Cu<sub>5</sub>Au in Cmmm, orthorhombic, wavelength: 1550, thickness: 10
functional: r2SCAN, from the optical spectrum
plasma energy of the free electrons: 8.19 eV

NiSbSe in P2<sub>1</sub>3, cubic
functional: r2SCAN, from the optical spectrum
plasma energy of the free electrons: 2.93 eV

Sc2AlO4 in Fd-3m
functional: r2SCAN, from the optical spectrum
plasma energy of the free electrons: 2.28 eV

LiMg<sub>4</sub>Pd<sub>4</sub>GeSb<sub>3</sub> in Pmm2, orthorhombic
functional: r2SCAN+rVV10, from the optical spectrum
plasma energy of the free electrons: 4.59 eV